Computed values

formula  space group  system  method  result
Ag5Ga2  C2/c  -  r²SCAN  field gradient Vzz (Ga) -2.07 ×10²¹ V/m²; field gradient's asymmetry (Ga) 0.57; quadrupole coupling size (Ga) 8.57 MHz; highest NQR line (Ga) 4.51 MHz
sodium thiosulfate  P2_1/c  -  r²SCAN  static permittivity 6
GaSc2Zr  P4/mmm  -  SevenNet-l3i5 (machine-learned potential)  elastic constant C44 20.78 GPa; Poisson's ratio (Hill average) 0.340; longitudinal speed of sound in a polycrystal 4.187 km/s; transverse speed of sound in a polycrystal 2.062 km/s; elastic Debye temperature 245.7 K
AgPt6Sc  P4/mmm  biaxial ε∥ = -0.8%, (001) plane  r2SCAN-L  calculated band gap 0.0 eV
CaHfSi2O7  C2  -  GGA-PBEsol  calculated band gap 5.1 eV
MgMoN2(0001) (P6_3/mmc) deposited on MoSe2(0001) (P6_3/mmc)  -  -  r2SCAN+rVV10  work of separation 0.946 J/m²; shortest distance across 2.71 Å; interface dipole -1.13 eV
MgZr3  I4/mmm  -  PET-MAD-S 1.6 (machine-learned potential)  volume 23 Å³ per atom
KLiSb2Se4  Cmcm  -  r2SCAN+rVV10  band centre from the valence band top (filled shells, Se 4p) -2.60 eV
La2Zn2Sn  Cmmm  -  r²SCAN  resistivity times mean free path along worst axis 20.6 ×10⁻¹⁶ Ω m²
Al2CuIr2Ti2V  P-4m2  -  r²SCAN  resistivity times mean free path along worst axis 36.4 ×10⁻¹⁶ Ω m²; spin polarisation of current 83 %
EuLaO5RaZn  Fmmm  -  r²SCAN  energy above hull 23 meV/atom; cohesive energy 5.43 eV/atom; density 8.07 g/cm³; formation energy with spin-orbit coupling -2.856 eV/atom
lead formate  P2_12_12_1  -  r2SCAN and r2SCAN+rVV10  refractive indices for light polarised (along a) 1.869; refractive indices for light polarised (along b) 1.805; refractive indices for light polarised (along c) 1.836
cesium tellurite  P321  -  r2SCAN+rVV10  energy above hull 0.0 meV/atom; cohesive energy 3.77 eV/atom; density 4.76 g/cm³; formation energy with spin-orbit coupling -1.658 eV/atom
YZr3  P-6m2  -  mBEEF  density of states within about 0.2 eV of the Fermi level 1.050 states/eV per atom; mean Fermi velocity 2.365 10⁵ m/s
Mg6Se2TeS3  P1  -  r²SCAN  volume 25 Å³ per atom
Li(110) on a rock salt-type TaC(110) substrate  -  -  r2SCAN+rVV10  work of separation 2.85 J/m²; work of adhesion (at most twice the metal's surface energy) 1.10 J/m²; contact angle 0 degrees; spacing 1.78 Å